Computed values

| crystal | symmetry | system | method | result |
|---|---|---|---|---|
| triclinic C12H17Cl2N2O3Re | P1, no. 1 | - | r2SCAN+rVV10 | m*_DOS (electrons) 8.8 m₀; effective density of states in the conduction band at 300 K 6.5e+20 cm⁻³; energy separation between the two lowest conduction bands 0.01 eV; m_h 37 m₀; DOS effective mass m*_DOS (holes) 13 m₀; effective density of states for holes at T = 300 K 1.2e+21 cm⁻³ |
| cubic TiPd7 | Fm-3m, no. 225 | biaxially strained by +3% in the (001) plane, cell otherwise fixed | GFN1-xTB (tight binding) | lowest zone-centre optic mode frequency (negative when imaginary) 23.86 1/cm |
| Cd2MgCaSe4 | P2/m | - | r²SCAN | mean bond length between the Cd site and its 6 nearest neighbours 2.849 Å |
| KAuBrCl2 | C2/m | - | r2SCAN+rVV10 | E_above_hull 17 meV/atom; cohesive energy E_c 2.89 eV atom⁻¹; crystal density 4.47 g/cm^3; formation energy with SOC -1.119 eV atom⁻¹ |